Simulation summary

Calculations on In₂CuGeO₆ (space group Pbcm) with r²SCAN yield a total spin moment of 0.00 μB/formula unit.